{"formula": "La1 O8 P2 Rb3", "sg": "P-3m1, trigonal", "xc": "r2SCAN shifted to the HSE06 gap", "direct absorption onset at α = 1 μm⁻¹ [eV]": 6.48, "calculated absorption edge offset above Eg [eV]": 0.15, "direct absorption onset at α = 10 μm⁻¹ [eV]": 6.72, "589 nm absorption coefficient due to k-conserving transitions [per μm]": 0.00, "theoretical maximum power conversion efficiency of a 0.5 μm thick solar cell from direct absorption [%]": 0.0}
{"formula": "O9 Sr1 V4", "sg": "P4/n, tetragonal", "xc": "r2SCAN+U", "magnetic moment [μB/atom]": 0.00}
{"formula": "Al3 La3 Rh1 Si2", "sg": "P-62m, hexagonal", "xc": "DFT-r2SCAN", "lightness (L*)": 78, "a* value": -2, "yellowness (b*)": 2, "C*": 2}
{"formula": "La5AuSe4", "sg": "Immm", "xc": "r2SCAN+rVV10", "NN La–Se separation [Å]": 3.02, "NN La–Au separation [Å]": 3.05}
{"formula": "Ni1 O4 V2", "sg": "Imma, orthorhombic", "xc": "r2SCAN+U", "modulus of rigidity (G) [GPa]": 60, "Young's modulus E [GPa]": 161}
{"formula": "Rh2O3", "sg": "Pbcn", "xc": "DD-RSH-CAM with spin-orbit coupling", "calculated lowest direct band-to-band transition energy minus band gap in DD-RSH-CAM [eV]": 0.00}
{"formula": "Ti(0001)/1L BiOI", "xc": "r2SCAN+rVV10 with HSE06 band edges", "remark": "this method failed a lab check: a barrier's change between two contacts, against spectra", "hole Schottky barrier [eV]": 2.68}
{"formula": "Al2 In1 Pd1 Sc4", "sg": "R-3m, rhombohedral", "xc": "DFT-r2SCAN", "real part of the dielectric constant at a wavelength of 633 nm": 1.6, "imaginary part of the dielectric constant at a wavelength of 633 nm": 18}
{"formula": "Gd1 Ni1 O3", "sg": "R-3c, rhombohedral", "case": "strontium substituting for gadolinium, sublattice concentration 1/8", "xc": "DFT-PBEsol", "remark": "doubtful", "D(E) averaged from about 0.4 eV below to about 0.4 eV above EF [states/eV per atom]": 0.373, "spin polarisation near the Fermi level [%]": -2.39, "net magnetic moment of the simulation cell (spin only) [μB]": 50.16}
{"formula": "Mg1 Na2 Tl1", "sg": "P63/mmc, hexagonal", "xc": "DFT-r2SCAN", "magnetic moment [μB/atom]": 0.10}
{"formula": "Al2 Rh1 Ru1", "sg": "Fm-3m, cubic", "xc": "DFT-r2SCAN", "interband part of Im ε(ω) at a photon energy of 3 eV": 13, "interband part of Im ε(ω) at a photon energy of 5 eV": 5.2}
{"formula": "Ca3Pd4Ge4", "sg": "Immm", "xc": "a learned potential, harmonic, on a structure that the potential relaxed and DFT didn't", "wavenumber of the lowest-lying q = 0 optical phonon computed with an ML potential (negative for an unstable mode) [cm-1]": 75, "MLIP highest zone-center phonon frequency without the non-analytical correction [cm-1]": 261, "phonon ω_min over cell-doubling q (ML potential, < 0 if imaginary) [cm-1]": 32, "MLIP minimum phonon frequency ω_min (negative if imaginary, otherwise 0) [cm-1]": 0, "maximum phonon frequency (machine-learning potential) [cm-1]": 268, "⟨ωph⟩ (ML potential) [cm-1]": 150}
{"formula": "Ir5 Nb1 Ta4", "sg": "P4/mmm, tetragonal", "xc": "DFT-r2SCAN", "bulk modulus B0 [GPa]": 291}
{"formula": "MgBe2Se3", "sg": "Cc", "xc": "DFT-r2SCAN", "lattice thermal conductivity along the most conductive direction at 300 K (BTE, r2SCAN) [W/m-K]": 20.05}
{"formula": "Ba2 P1 Pd6 Pt1", "sg": "C2/m, monoclinic", "xc": "DFT-r2SCAN", "free-carrier plasma energy without interband screening [eV]": 2.57, "smallest principal Drude plasma energy ħω_p [eV]": 2.35, "solar absorptivity of the opaque material [%]": 48, "fraction of daylight transmitted by a 10-nm-thick film [%]": 25, "hyperbolic bandwidth [eV]": 0.00, "interband ε2 averaged over 800–2500 nm": 26}
{"formula": "AgCuNi2F8", "sg": "Cmmm", "xc": "r2SCAN+U", "site-projected magnetic moment of Ag [μB]": -0.41, "site-projected magnetic moment of Cu [μB]": -0.93, "site-projected magnetic moment of Ni [μB]": 1.72}
{"formula": "Ag3 As1 Se4", "sg": "P-43m, cubic", "case": "under biaxial strain of -1.6% in the (111) plane", "xc": "DFT-HSE06", "remark": "doubtful", "calculated lowest direct band-gap energy E_dir [eV]": 0.685}
{"formula": "MgS(100) on top of InNbO4(110)", "xc": "r2SCAN+rVV10 with HSE06 band edges", "valence band offset of MgS with respect to InNbO4 [eV]": 1.93, "conduction band offset of MgS with respect to InNbO4 [eV]": 0.892}
{"formula": "cubic BaTiO3", "sg": "Pm-3m", "measured": "C44 108 GPa (cubic, single crystal, paraelectric phase)", "xc": "vdW-DF3-opt2", "elastic stiffness constant C33 [GPa]": 310, "elastic stiffness constant C44 [GPa]": 126, "elastic stiffness constant C66 [GPa]": 126}
{"formula": "ScNiPtGa", "sg": "P-6m2", "xc": "DFT-r2SCAN", "Fermi-level density of states g(EF) in the presence of SOC [per eV per atom]": 0.64}
{"formula": "LaV2Fe9", "sg": "R-3m", "xc": "DFT-r2SCAN", "second-order elastic constant C11 [GPa]": 198, "second-order elastic constant C12 [GPa]": 87.7, "second-order elastic constant C13 [GPa]": 76.4, "second-order elastic constant C33 [GPa]": 262, "second-order elastic constant C44 [GPa]": 69.1, "second-order elastic constant C14 [GPa]": 11.7}
{"formula": "Zr5Au3S", "sg": "P63/mcm", "xc": "DFT-r2SCAN", "modulus of rigidity (G) [GPa]": 54.4, "Young's modulus E [GPa]": 144, "Poisson's coefficient ν": 0.33, "ρ [g/cc]": 10.2, "bulk modulus under hydrostatic loading [GPa]": 138, "Ranganathan–Ostoja-Starzewski anisotropy index": 0.28}
{"formula": "C1 Ru6 Zr2", "sg": "Fm-3m, cubic", "case": "lattice parameters set to Ti2Ru6C values", "xc": "DFT-r2SCAN", "reflectance R at λ = 589 nm [%]": 47.01, "n at 589 nm": 3.687, "extinction coefficient κ (λ = 589 nm)": 2.422, "n at 193 nm": 1.563, "extinction coefficient κ (λ = 193 nm)": 2.839}
{"formula": "Rb2CeU2S6", "sg": "C2/m", "xc": "r2SCAN+rVV10", "volume [Å³ per atom]": 31.1}